C<sub>5</sub>H<sub>5</sub>CoN<sub>5</sub>O<sub>3</sub> (100) in P-1, half a plane of H termination above half a plane of N, C, H, C, half a plane of C, H, C, N, O, C, half a plane of N, half a plane of H and N, from the bulk band edges / HSE06 / CBM depth below vacuum 3.5 eV
As<sub>2</sub>K<sub>2</sub>V in Ibam / r²SCAN+SOC / V orbital moment for magnetization along the c axis -0.038 μB / orbital magnetic moment of vanadium with spins along [140] -0.013 μB